{"compound": "monoclinic SO3", "space_group": "P2_1/c, No. 14", "system": "bromine replacing oxygen (site 1 of 3), 1 in 24", "method": "r2SCAN", "remark": "doubtful: it includes the strain energy of another functional's geometry", "substitution energy [eV]": 2.54}